First-principles data

Q: What does PET-OMat-S (machine-learned potential) give for TaMo2 (I4/mmm)?
A: The cell volume (6 atoms) is 98.99 Å³.

Task: estimate the DFT (r2SCAN) result for LaAu4In2 (I4/mmm).
Answer: volume of the conventional unit cell (Z = 2) 296.3 Å³

Task: estimate the r2SCAN+D3(BJ) result for antimony pentaselenide (C2/m).
Answer: unit-cell volume (14 atoms) 455.8 Å³

Q: What does DFT (r2SCAN) give for KV2O4(IO3)3 (Ima2)?
A: The cell volume V is 1148 Å³, the number of formula units Z is 4 and the volume per atom is 15.10 Å³.

Q: What does MACE-MPA-0+D3(BJ) (machine-learned potential) give for Lu4SO7 (Cm)?
A: The unit-cell volume is 314.8 Å³ and the number of formula units Z is 2.

Task: estimate the vdW-DF3-opt2 result for C15 GdFe2 (Fd-3m).
Answer: unit cell volume (24 atoms) 373.7 Å³

Task: estimate the DFT (PBEsol) result for η-Cu2In (P63/mmc).
Answer: cell volume V (Z = 2) 88.09 Å³

Q: What does PET-OMat-S (machine-learned potential) give for LaRu3SiSb (P-6m2)?
A: The conventional cell volume is 112.2 Å³ and the number of atoms in the cell is 6.